Ca1 Cs1 N3 O6 [R3], holes by r2SCAN + spin-orbit coupling (remark: The holes are so heavy that they may hop rather than move in bands, which the calculation assumes) -> Seebeck coefficient (1e+18 cm⁻³ doping, 900 K) 862 μV/K, Seebeck coefficient (1e+19 cm⁻³ doping, 900 K) 664 μV/K, Seebeck coefficient (1e+20 cm⁻³ doping, 900 K) 465 μV/K, Seebeck coefficient (1e+21 cm⁻³ doping, 900 K) 266 μV/K
Ba1 S2 Te1 [Imm2], electrons by r2SCAN + spin-orbit coupling (remark: The undoped crystal's own electrons and holes change the coefficient by 10 μV/K or more up to 10¹⁸ per cm³ at 900 K, and the second set's often at heavier doping and lower temperature too. Those values hang on the gap, and on giving electrons and holes the same relaxation time. r2SCAN usually makes a gap too narrow. HSE06 gives these bands a gap of 1.64 eV) -> Seebeck coefficient (1e+18 cm⁻³ doping, 900 K) -638 μV/K, Seebeck coefficient (1e+19 cm⁻³ doping, 900 K) -527 μV/K, Seebeck coefficient (1e+20 cm⁻³ doping, 900 K) -333 μV/K, Seebeck coefficient (1e+21 cm⁻³ doping, 900 K) -155 μV/K
B1 F6 In3 [Cmcm], electrons by r2SCAN + spin-orbit coupling -> Seebeck coefficient (1e+18 cm⁻³ doping, 900 K) -696 μV/K, Seebeck coefficient (1e+19 cm⁻³ doping, 900 K) -498 μV/K, Seebeck coefficient (1e+20 cm⁻³ doping, 900 K) -302 μV/K, Seebeck coefficient (1e+21 cm⁻³ doping, 900 K) -127 μV/K
O4 W1 Zn1 [P21/c], electrons by HSE06 + spin-orbit coupling -> Seebeck coefficient (1e+18 cm⁻³ doping, 900 K) -636 μV/K, Seebeck coefficient (1e+19 cm⁻³ doping, 900 K) -438 μV/K, Seebeck coefficient (1e+20 cm⁻³ doping, 900 K) -242 μV/K, Seebeck coefficient (1e+21 cm⁻³ doping, 900 K) -67 μV/K
Mo2 N7 Sr5 [P-1], electrons by r2SCAN + spin-orbit coupling -> Seebeck coefficient (1e+18 cm⁻³ doping, 900 K) -723 μV/K, Seebeck coefficient (1e+19 cm⁻³ doping, 900 K) -528 μV/K, Seebeck coefficient (1e+20 cm⁻³ doping, 900 K) -331 μV/K, Seebeck coefficient (1e+21 cm⁻³ doping, 900 K) -141 μV/K
BaGa2O4 [P6322], electrons by HSE06 + spin-orbit coupling -> Seebeck coefficient (1e+18 cm⁻³ doping, 900 K) -515 μV/K, Seebeck coefficient (1e+19 cm⁻³ doping, 900 K) -319 μV/K, Seebeck coefficient (1e+20 cm⁻³ doping, 900 K) -141 μV/K
Ba2 Nb1 O6 Y1 [I4/m], holes by HSE06 + spin-orbit coupling -> Seebeck coefficient (1e+18 cm⁻³ doping, 900 K) 861 μV/K, Seebeck coefficient (1e+19 cm⁻³ doping, 900 K) 662 μV/K, Seebeck coefficient (1e+20 cm⁻³ doping, 900 K) 464 μV/K, Seebeck coefficient (1e+21 cm⁻³ doping, 900 K) 266 μV/K
O9 Pb3 Ti2 Zr1 [Cm], electrons by r2SCAN + spin-orbit coupling -> Seebeck coefficient (1e+18 cm⁻³ doping, 900 K) -716 μV/K, Seebeck coefficient (1e+19 cm⁻³ doping, 900 K) -518 μV/K, Seebeck coefficient (1e+20 cm⁻³ doping, 900 K) -320 μV/K, Seebeck coefficient (1e+21 cm⁻³ doping, 900 K) -126 μV/K
Sn3(PO4)F3 [R3], holes by HSE06 + spin-orbit coupling -> Seebeck coefficient (1e+18 cm⁻³ doping, 900 K) 832 μV/K, Seebeck coefficient (1e+19 cm⁻³ doping, 900 K) 634 μV/K, Seebeck coefficient (1e+20 cm⁻³ doping, 900 K) 435 μV/K, Seebeck coefficient (1e+21 cm⁻³ doping, 900 K) 235 μV/K
BeSiAsP [Cc], electrons by r2SCAN + spin-orbit coupling -> Seebeck coefficient (1e+18 cm⁻³ doping, 900 K) -645 μV/K, Seebeck coefficient (1e+19 cm⁻³ doping, 900 K) -449 μV/K, Seebeck coefficient (1e+20 cm⁻³ doping, 900 K) -256 μV/K, Seebeck coefficient (1e+21 cm⁻³ doping, 900 K) -103 μV/K
CaPO3F·2H2O [P-1], holes by r2SCAN + spin-orbit coupling (remark: The holes are so heavy that they may hop rather than move in bands, which the calculation assumes) -> Seebeck coefficient (1e+18 cm⁻³ doping, 900 K) 814 μV/K, Seebeck coefficient (1e+19 cm⁻³ doping, 900 K) 616 μV/K, Seebeck coefficient (1e+20 cm⁻³ doping, 900 K) 417 μV/K, Seebeck coefficient (1e+21 cm⁻³ doping, 900 K) 217 μV/K
As1 Ca1 P1 Sr1 Zn1 [Cmc21], holes by HSE06 + spin-orbit coupling -> Seebeck coefficient (1e+18 cm⁻³ doping, 900 K) 617 μV/K, Seebeck coefficient (1e+19 cm⁻³ doping, 900 K) 421 μV/K, Seebeck coefficient (1e+20 cm⁻³ doping, 900 K) 235 μV/K, Seebeck coefficient (1e+21 cm⁻³ doping, 900 K) 97 μV/K
GaSiTe3 [P-31m], holes by r2SCAN + spin-orbit coupling (remark: The undoped crystal's own electrons and holes change the coefficient by 10 μV/K or more up to 10¹⁸ per cm³ at 300 K, up to 10¹⁹ at 600 K and up to 10²⁰ at 900 K, and the second set's often at heavier doping and lower temperature too. Those values, of which some even have their sign reversed, hang on the gap, and on giving electrons and holes the same relaxation time. r2SCAN usually makes a gap too narrow. HSE06 gives these bands a gap of 0.42 eV) -> Seebeck coefficient (1e+18 cm⁻³ doping, 900 K) -81 μV/K, Seebeck coefficient (1e+19 cm⁻³ doping, 900 K) -54 μV/K, Seebeck coefficient (1e+20 cm⁻³ doping, 900 K) 148 μV/K, Seebeck coefficient (1e+21 cm⁻³ doping, 900 K) 142 μV/K
Au1 Ba1 F1 Te1 [P4/nmm], holes by r2SCAN + spin-orbit coupling (remark: The undoped crystal's own electrons and holes change the coefficient by 10 μV/K or more up to 10¹⁸ per cm³ at 900 K, and the second set's often at heavier doping and lower temperature too. Those values hang on the gap, and on giving electrons and holes the same relaxation time. r2SCAN usually makes a gap too narrow. HSE06 gives these bands a gap of 1.33 eV) -> Seebeck coefficient (1e+18 cm⁻³ doping, 900 K) 323 μV/K, Seebeck coefficient (1e+19 cm⁻³ doping, 900 K) 450 μV/K, Seebeck coefficient (1e+20 cm⁻³ doping, 900 K) 263 μV/K, Seebeck coefficient (1e+21 cm⁻³ doping, 900 K) 98 μV/K
Sr2ScTaS6 [P21/c], holes by HSE06 + spin-orbit coupling -> Seebeck coefficient (1e+18 cm⁻³ doping, 900 K) 670 μV/K, Seebeck coefficient (1e+19 cm⁻³ doping, 900 K) 473 μV/K, Seebeck coefficient (1e+20 cm⁻³ doping, 900 K) 284 μV/K, Seebeck coefficient (1e+21 cm⁻³ doping, 900 K) 137 μV/K
YPt2B [P6222], holes by r2SCAN + spin-orbit coupling (remark: The undoped crystal's own electrons and holes change the coefficient by 10 μV/K or more up to 10²¹ per cm³ at 300 K, up to 10²¹ at 600 K and up to 10²¹ at 900 K, and the second set's often at heavier doping and lower temperature too. Those values, of which some even have their sign reversed, hang on the overlap, and on giving electrons and holes the same relaxation time. r2SCAN can close a real gap. HSE06 gives these bands no gap) -> Seebeck coefficient (1e+18 cm⁻³ doping, 900 K) -30 μV/K, Seebeck coefficient (1e+19 cm⁻³ doping, 900 K) -30 μV/K, Seebeck coefficient (1e+20 cm⁻³ doping, 900 K) -26 μV/K, Seebeck coefficient (1e+21 cm⁻³ doping, 900 K) 7 μV/K